Calculated properties

Hf$_3$Sn (P6$_3$/mmc) / r2SCAN meta-GGA / main component V$_{zz}$ of the EFG tensor at Hf: -15.4 ×10²¹ V/m² / asymmetry parameter of the electric field gradient at Hf: 0.56 / Hf quadrupolar coupling constant C$_Q$ (absolute value): 1254 MHz / max. NQR freq. (Hf): 260 MHz / main component V$_{zz}$ of the EFG tensor at Sn: -2.50 ×10²¹ V/m² / asymmetry parameter of the electric field gradient at Sn: 0.00
CH$_3$N$_5$OZn (Pbcm) / r²SCAN+rVV10 / main component V$_{zz}$ of the EFG tensor at Zn: 2.57 ×10²¹ V/m² / asymmetry parameter of the electric field gradient at Zn: 0.02 / Zn quadrupolar coupling constant C$_Q$ (absolute value): 7.60 MHz / max. NQR freq. (Zn): 2.28 MHz / main component V$_{zz}$ of the EFG tensor at C: 1.52 ×10²¹ V/m² / asymmetry parameter of the electric field gradient at C: 0.27
AuSc$_4$SeS$_2$ (P2/m) / r2SCAN meta-GGA / main component V$_{zz}$ of the EFG tensor at Se: 3.77 ×10²¹ V/m² / asymmetry parameter of the electric field gradient at Se: 0.11
FeRh$_5$Zn$_4$ (P4/mmm) / r2SCAN meta-GGA / main component V$_{zz}$ of the EFG tensor at Fe: 0.85 ×10²¹ V/m² / asymmetry parameter of the electric field gradient at Fe: 0.00
C$_{15}$H$_{17}$F$_2$NO$_2$ (P2$_1$) / r²SCAN+rVV10 / main component V$_{zz}$ of the EFG tensor at N: -12.1 ×10²¹ V/m² / asymmetry parameter of the electric field gradient at N: 0.10 / N quadrupolar coupling constant C$_Q$ (absolute value): 5.97 MHz / max. NQR freq. (N): 4.62 MHz
CaLaMnCrO$_6$ (Pc) / r²SCAN+U / main component V$_{zz}$ of the EFG tensor at Ca: -2.00 ×10²¹ V/m² / asymmetry parameter of the electric field gradient at Ca: 0.52 / Ca quadrupolar coupling constant C$_Q$ (absolute value): 1.97 MHz / max. NQR freq. (Ca): 0.411 MHz / main component V$_{zz}$ of the EFG tensor at La: -9.36 ×10²¹ V/m² / asymmetry parameter of the electric field gradient at La: 0.63
CsCdI$_3$ (C2/m) / r²SCAN+rVV10 / main component V$_{zz}$ of the EFG tensor at Cs: 4.27 ×10²¹ V/m² / asymmetry parameter of the electric field gradient at Cs: 0.55 / Cs quadrupolar coupling constant C$_Q$ (absolute value): 0.354 MHz / max. NQR freq. (Cs): 0.074 MHz / main component V$_{zz}$ of the EFG tensor at Cd: -5.96 ×10²¹ V/m² / asymmetry parameter of the electric field gradient at Cd: 0.96
TlYGa$_2$I$_6$ (R3) / r²SCAN+rVV10 / main component V$_{zz}$ of the EFG tensor at Tl: 1.22 ×10²¹ V/m² / asymmetry parameter of the electric field gradient at Tl: 0.00 / main component V$_{zz}$ of the EFG tensor at Y: -0.163 ×10²¹ V/m² / asymmetry parameter of the electric field gradient at Y: 0.00
Ta$_5$Ga$_2$Sb (Fmmm) / r2SCAN meta-GGA / main component V$_{zz}$ of the EFG tensor at Sb: 12.7 ×10²¹ V/m² / asymmetry parameter of the electric field gradient at Sb: 0.44 / Sb quadrupolar coupling constant C$_Q$ (absolute value): 167 MHz / max. NQR freq. (Sb): 48.5 MHz
Pd$_8$Bi (I4/mmm) / r2SCAN meta-GGA / main component V$_{zz}$ of the EFG tensor at Bi: 4.92 ×10²¹ V/m² / asymmetry parameter of the electric field gradient at Bi: 0.00 / Bi quadrupolar coupling constant C$_Q$ (absolute value): 50.2 MHz / max. NQR freq. (Bi): 8.36 MHz
HfZr$_2$Ir$_3$ (Immm) / r2SCAN meta-GGA / main component V$_{zz}$ of the EFG tensor at Hf: -6.39 ×10²¹ V/m² / Hf quadrupolar coupling constant C$_Q$ (absolute value): 521 MHz / max. NQR freq. (Hf): 110 MHz / main component V$_{zz}$ of the EFG tensor at Zr: 2.79 ×10²¹ V/m² / asymmetry parameter of the electric field gradient at Zr: 0.94
CsCaAsI$_6$ (P312) / r²SCAN+rVV10 / main component V$_{zz}$ of the EFG tensor at Cs: -4.12 ×10²¹ V/m² / asymmetry parameter of the electric field gradient at Cs: 0.00 / Cs quadrupolar coupling constant C$_Q$ (absolute value): 0.342 MHz / max. NQR freq. (Cs): 0.073 MHz / main component V$_{zz}$ of the EFG tensor at Ca: 0.45 ×10²¹ V/m² / asymmetry parameter of the electric field gradient at Ca: 0.00
Rb$_2$SbBr$_5$ (I4mm) / r²SCAN+rVV10 / main component V$_{zz}$ of the EFG tensor at Rb: 1.19 ×10²¹ V/m² / asymmetry parameter of the electric field gradient at Rb: 0.20 / Rb quadrupolar coupling constant C$_Q$ (absolute value): 3.85 MHz / max. NQR freq. (Rb): 1.94 MHz / main component V$_{zz}$ of the EFG tensor at Sb: -16.9 ×10²¹ V/m² / asymmetry parameter of the electric field gradient at Sb: 0.00
HgIn$_2$I$_8$ (C2/m) / r²SCAN+rVV10 / main component V$_{zz}$ of the EFG tensor at In: 6.40 ×10²¹ V/m² / asymmetry parameter of the electric field gradient at In: 0.64 / In quadrupolar coupling constant C$_Q$ (absolute value): 119 MHz / max. NQR freq. (In): 19.2 MHz
MgCd$_2$PuO$_6$ (R3) / r²SCAN+U / main component V$_{zz}$ of the EFG tensor at Mg: 0.131 ×10²¹ V/m² / asymmetry parameter of the electric field gradient at Mg: 0.00 / Mg quadrupolar coupling constant C$_Q$ (absolute value): 0.631 MHz / max. NQR freq. (Mg): 0.189 MHz
La$_6$SnO$_{12}$ (P$\bar{1}$) / r2SCAN meta-GGA / main component V$_{zz}$ of the EFG tensor at Sn: 8.75 ×10²¹ V/m² / asymmetry parameter of the electric field gradient at Sn: 0.14